At the r²SCAN shifted to the HSE06 gap level, Tl<sub>2</sub>BeF<sub>4</sub> (Pnma) shows a direct absorption edge (α = 1 μm⁻¹) of 5.51 eV, a calculated absorption onset relative to the band gap of 0.09 eV, a direct absorption edge (α = 10 μm⁻¹) of 5.65 eV, an α<sub>dir</sub>(589 nm) of 0.00 per μm and a photovoltaic efficiency limit of a 0.5 μm film from direct optical transitions of 0.0 %.
At the r²SCAN+rVV10 shifted to the HSE06 gap level, TlHgBr<sub>3</sub> (P2<sub>1</sub>/m) shows a direct absorption edge (α = 1 μm⁻¹) of 3.19 eV, a calculated absorption onset relative to the band gap of 0.31 eV, a direct absorption edge (α = 10 μm⁻¹) of 3.50 eV, an α<sub>dir</sub>(589 nm) of 0.00 per μm and a photovoltaic efficiency limit of a 0.5 μm film from direct optical transitions of 2.7 %.
At the r²SCAN shifted to the HSE06 gap level, Cs<sub>3</sub>Y<sub>3</sub>PuO<sub>8</sub> (R-3m) shows a direct absorption edge (α = 1 μm⁻¹) of 3.37 eV, a calculated absorption onset relative to the band gap of 0.18 eV, a direct absorption edge (α = 10 μm⁻¹) of 5.92 eV, an α<sub>dir</sub>(589 nm) of 0.00 per μm and a photovoltaic efficiency limit of a 0.5 μm film from direct optical transitions of 1.3 %.
At the r²SCAN shifted to the HSE06 gap level, CaMg3GeN4 (I41/a) shows a direct absorption edge (α = 1 μm⁻¹) of 3.51 eV, a calculated absorption onset relative to the band gap of 0.11 eV, a direct absorption edge (α = 10 μm⁻¹) of 4.34 eV, an α<sub>dir</sub>(589 nm) of 0.00 per μm and a photovoltaic efficiency limit of a 0.5 μm film from direct optical transitions of 1.1 %.
At the r²SCAN shifted to the HSE06 gap level, Ba<sub>2</sub>CuWO<sub>6</sub> (C2/m) shows a direct absorption edge (α = 1 μm⁻¹) of 3.56 eV, a calculated absorption onset relative to the band gap of 0.03 eV, a direct absorption edge (α = 10 μm⁻¹) of 4.09 eV, an α<sub>dir</sub>(589 nm) of 0.00 per μm and a photovoltaic efficiency limit of a 0.5 μm film from direct optical transitions of 0.7 %.
According to r²SCAN shifted to the HSE06 gap, Ra2AmTaO6 (I4/m) has a direct absorption edge (α = 1 μm⁻¹) of 3.20 eV, a calculated absorption onset relative to the band gap of 0.27 eV, a direct absorption edge (α = 10 μm⁻¹) of 3.24 eV, an α<sub>dir</sub>(589 nm) of 0.00 per μm and a photovoltaic efficiency limit of a 0.5 μm film from direct optical transitions of 1.5 %.
At the r²SCAN+rVV10 shifted to the HSE06 gap level, C<sub>7</sub>H<sub>12</sub>INO (P-1) shows a direct absorption edge (α = 1 μm⁻¹) of 4.62 eV, a calculated absorption onset relative to the band gap of 0.05 eV, a direct absorption edge (α = 10 μm⁻¹) of 6.25 eV, an α<sub>dir</sub>(589 nm) of 0.00 per μm and a photovoltaic efficiency limit of a 0.5 μm film from direct optical transitions of 0.0 %.
According to r²SCAN shifted to the HSE06 gap, Cs3NbF8 (P63mc) has a direct absorption edge (α = 1 μm⁻¹) of 5.35 eV, a calculated absorption onset relative to the band gap of 0.15 eV, a direct absorption edge (α = 10 μm⁻¹) of 7.60 eV, an α<sub>dir</sub>(589 nm) of 0.00 per μm and a photovoltaic efficiency limit of a 0.5 μm film from direct optical transitions of 0.0 %.
According to r²SCAN+U shifted to the HSE06 gap, CuCoF<sub>4</sub> (Cmmm) has a direct absorption edge (α = 1 μm⁻¹) of 4.03 eV, a calculated absorption onset relative to the band gap of 1.00 eV, a direct absorption edge (α = 10 μm⁻¹) of 5.30 eV, an α<sub>dir</sub>(589 nm) of 0.00 per μm and a photovoltaic efficiency limit of a 0.5 μm film from direct optical transitions of 0.1 %.
At the r²SCAN+rVV10 shifted to the HSE06 gap level, Tl2BaI4 (Cmmm) shows a direct absorption edge (α = 1 μm⁻¹) of 3.08 eV, a calculated absorption onset relative to the band gap of 0.46 eV, a direct absorption edge (α = 10 μm⁻¹) of 3.69 eV, an α<sub>dir</sub>(589 nm) of 0.00 per μm and a photovoltaic efficiency limit of a 0.5 μm film from direct optical transitions of 4.0 %.
According to r²SCAN shifted to the HSE06 gap, Ba<sub>3</sub>NpHf<sub>2</sub>O<sub>9</sub> (P-3m1) has a direct absorption edge (α = 1 μm⁻¹) of 4.11 eV, a calculated absorption onset relative to the band gap of 0.40 eV, a direct absorption edge (α = 10 μm⁻¹) of 6.44 eV, an α<sub>dir</sub>(589 nm) of 0.00 per μm and a photovoltaic efficiency limit of a 0.5 μm film from direct optical transitions of 0.1 %.
According to r²SCAN+rVV10 shifted to the HSE06 gap, C12H19N3O2 (P-1) has a direct absorption edge (α = 1 μm⁻¹) of 5.57 eV, a calculated absorption onset relative to the band gap of 0.29 eV, a direct absorption edge (α = 10 μm⁻¹) of 5.79 eV, an α<sub>dir</sub>(589 nm) of 0.00 per μm and a photovoltaic efficiency limit of a 0.5 μm film from direct optical transitions of 0.0 %.
According to r²SCAN+rVV10 shifted to the HSE06 gap, monoclinic C₇H₄AgBrO₃ (P2₁/c) has a direct absorption edge (α = 1 μm⁻¹) of 3.69 eV, a calculated absorption onset relative to the band gap of 0.09 eV, a direct absorption edge (α = 10 μm⁻¹) of 4.13 eV, an α<sub>dir</sub>(589 nm) of 0.00 per μm and a photovoltaic efficiency limit of a 0.5 μm film from direct optical transitions of 0.6 %.
According to r²SCAN shifted to the HSE06 gap, ErWO4Cl (C2/m) (remark: 4f levels left out) has a direct absorption edge (α = 1 μm⁻¹) of 5.12 eV, a calculated absorption onset relative to the band gap of 0.67 eV, a direct absorption edge (α = 10 μm⁻¹) of 5.80 eV, an α<sub>dir</sub>(589 nm) of 0.00 per μm and a photovoltaic efficiency limit of a 0.5 μm film from direct optical transitions of 0.0 %.
According to r²SCAN shifted to the HSE06 gap, trigonal kalsilite (KAlSiO<sub>4</sub>) has a direct absorption edge (α = 1 μm⁻¹) of 7.82 eV, a calculated absorption onset relative to the band gap of 1.48 eV, a direct absorption edge (α = 10 μm⁻¹) of 8.25 eV, an α<sub>dir</sub>(589 nm) of 0.00 per μm and a photovoltaic efficiency limit of a 0.5 μm film from direct optical transitions of 0.0 %.
According to r²SCAN+rVV10 shifted to the HSE06 gap, C4H12N2S2Zn (C2/c) has a direct absorption edge (α = 1 μm⁻¹) of 5.39 eV, a calculated absorption onset relative to the band gap of 0.18 eV, a direct absorption edge (α = 10 μm⁻¹) of 5.60 eV, an α<sub>dir</sub>(589 nm) of 0.00 per μm and a photovoltaic efficiency limit of a 0.5 μm film from direct optical transitions of 0.0 %.
At the r²SCAN+U shifted to the HSE06 gap level, Mg<sub>3</sub>Fe<sub>3</sub>(AsO<sub>4</sub>)<sub>4</sub> (P2<sub>1</sub>/c) shows a direct absorption edge (α = 1 μm⁻¹) of 4.26 eV, a calculated absorption onset relative to the band gap of 1.44 eV, a direct absorption edge (α = 10 μm⁻¹) of 5.64 eV, an α<sub>dir</sub>(589 nm) of 0.00 per μm and a photovoltaic efficiency limit of a 0.5 μm film from direct optical transitions of 0.5 %.
According to r²SCAN shifted to the HSE06 gap, NaLiZnF<sub>4</sub> (Cmcm) has a direct absorption edge (α = 1 μm⁻¹) of 7.35 eV, a calculated absorption onset relative to the band gap of 0.03 eV, a direct absorption edge (α = 10 μm⁻¹) of 7.90 eV, an α<sub>dir</sub>(589 nm) of 0.00 per μm and a photovoltaic efficiency limit of a 0.5 μm film from direct optical transitions of 0.0 %.
At the r²SCAN shifted to the HSE06 gap + spin-orbit coupling level, LiCaPaF8 (I-4) shows a direct absorption edge (α = 1 μm⁻¹) of 6.12 eV, a calculated absorption onset relative to the band gap of 0.01 eV, a direct absorption edge (α = 10 μm⁻¹) of 6.67 eV, an α<sub>dir</sub>(589 nm) of 0.00 per μm and a photovoltaic efficiency limit of a 0.5 μm film from direct optical transitions of 0.0 %.
According to r²SCAN+rVV10 shifted to the HSE06 gap, K<sub>4</sub>ZrTe<sub>4</sub> (P4<sub>2</sub>/nmc) has a direct absorption edge (α = 1 μm⁻¹) of 3.11 eV, a calculated absorption onset relative to the band gap of 0.17 eV, a direct absorption edge (α = 10 μm⁻¹) of 3.19 eV, an α<sub>dir</sub>(589 nm) of 0.00 per μm and a photovoltaic efficiency limit of a 0.5 μm film from direct optical transitions of 3.3 %.
According to r²SCAN shifted to the HSE06 gap, scheelite-type AgTcO<sub>4</sub> has a direct absorption edge (α = 1 μm⁻¹) of 2.93 eV, a calculated absorption onset relative to the band gap of 0.18 eV, a direct absorption edge (α = 10 μm⁻¹) of 3.17 eV, an α<sub>dir</sub>(589 nm) of 0.00 per μm and a photovoltaic efficiency limit of a 0.5 μm film from direct optical transitions of 5.0 %.
According to r²SCAN shifted to the HSE06 gap, NH<sub>4</sub>CsBr<sub>2</sub> (I4<sub>1</sub>/amd) has a direct absorption edge (α = 1 μm⁻¹) of 5.25 eV, a calculated absorption onset relative to the band gap of 0.05 eV, a direct absorption edge (α = 10 μm⁻¹) of 5.98 eV, an α<sub>dir</sub>(589 nm) of 0.00 per μm and a photovoltaic efficiency limit of a 0.5 μm film from direct optical transitions of 0.0 %.
At the r²SCAN+rVV10 shifted to the HSE06 gap level, C<sub>40</sub>H<sub>28</sub>O<sub>2</sub>P<sub>2</sub> (P-1) shows a direct absorption edge (α = 1 μm⁻¹) of 2.99 eV, a calculated absorption onset relative to the band gap of 0.00 eV, a direct absorption edge (α = 10 μm⁻¹) of 2.99 eV, an α<sub>dir</sub>(589 nm) of 0.00 per μm and a photovoltaic efficiency limit of a 0.5 μm film from direct optical transitions of 2.5 %.
According to r²SCAN shifted to the HSE06 gap, orthorhombic Sr₂DyCu₂GaO₇ (Ima2) (remark: 4f levels left out) has a direct absorption edge (α = 1 μm⁻¹) of 3.50 eV, a calculated absorption onset relative to the band gap of 0.71 eV, a direct absorption edge (α = 10 μm⁻¹) of 3.55 eV, an α<sub>dir</sub>(589 nm) of 0.00 per μm and a photovoltaic efficiency limit of a 0.5 μm film from direct optical transitions of 1.0 %.
At the r²SCAN shifted to the HSE06 gap level, BiVO<sub>4</sub> (Pbcn) shows a direct absorption edge (α = 1 μm⁻¹) of 3.73 eV, a calculated absorption onset relative to the band gap of 0.00 eV, a direct absorption edge (α = 10 μm⁻¹) of 3.79 eV, an α<sub>dir</sub>(589 nm) of 0.00 per μm and a photovoltaic efficiency limit of a 0.5 μm film from direct optical transitions of 0.4 %.
At the r²SCAN+U shifted to the HSE06 gap level, Sc<sub>2</sub>HfVO<sub>6</sub> (R3) shows a direct absorption edge (α = 1 μm⁻¹) of 3.05 eV, a calculated absorption onset relative to the band gap of 0.12 eV, a direct absorption edge (α = 10 μm⁻¹) of 3.13 eV, an α<sub>dir</sub>(589 nm) of 0.00 per μm and a photovoltaic efficiency limit of a 0.5 μm film from direct optical transitions of 3.8 %.
According to r²SCAN shifted to the HSE06 gap + spin-orbit coupling, UO2(SeO3) (P21/m) has a direct absorption edge (α = 1 μm⁻¹) of 3.94 eV, a calculated absorption onset relative to the band gap of 0.17 eV, a direct absorption edge (α = 10 μm⁻¹) of 4.66 eV, an α<sub>dir</sub>(589 nm) of 0.00 per μm and a photovoltaic efficiency limit of a 0.5 μm film from direct optical transitions of 0.1 %.
According to r²SCAN shifted to the HSE06 gap, KOsF<sub>8</sub> (P4/nmm) has a direct absorption edge (α = 1 μm⁻¹) of 2.88 eV, a calculated absorption onset relative to the band gap of 0.02 eV, a direct absorption edge (α = 10 μm⁻¹) of 2.90 eV, an α<sub>dir</sub>(589 nm) of 0.00 per μm and a photovoltaic efficiency limit of a 0.5 μm film from direct optical transitions of 1.3 %.
According to r²SCAN+rVV10 shifted to the HSE06 gap, CsAgB<sub>2</sub>Cl<sub>8</sub> (P-3) has a direct absorption edge (α = 1 μm⁻¹) of 5.99 eV, a calculated absorption onset relative to the band gap of 0.30 eV, a direct absorption edge (α = 10 μm⁻¹) of 6.91 eV, an α<sub>dir</sub>(589 nm) of 0.00 per μm and a photovoltaic efficiency limit of a 0.5 μm film from direct optical transitions of 0.0 %.
According to r²SCAN+U+rVV10 shifted to the HSE06 gap, KNaCoCl<sub>4</sub> (P2<sub>1</sub>/m) has a direct absorption edge (α = 1 μm⁻¹) of 4.77 eV, a calculated absorption onset relative to the band gap of 0.03 eV, a direct absorption edge (α = 10 μm⁻¹) of 5.64 eV, an α<sub>dir</sub>(589 nm) of 0.00 per μm and a photovoltaic efficiency limit of a 0.5 μm film from direct optical transitions of 0.0 %.
At the r²SCAN shifted to the HSE06 gap + spin-orbit coupling level, RbTl2LaCl6 (R3) shows a direct absorption edge (α = 1 μm⁻¹) of 5.31 eV, a calculated absorption onset relative to the band gap of 0.26 eV, a direct absorption edge (α = 10 μm⁻¹) of 5.39 eV, an α<sub>dir</sub>(589 nm) of 0.00 per μm and a photovoltaic efficiency limit of a 0.5 μm film from direct optical transitions of 0.0 %.
According to r²SCAN shifted to the HSE06 gap + spin-orbit coupling, TlLaSnBr6 (P-31c) has a direct absorption edge (α = 1 μm⁻¹) of 3.85 eV, a direct absorption edge (α = 10 μm⁻¹) of 4.14 eV and an α<sub>dir</sub>(589 nm) of 0.00 per μm.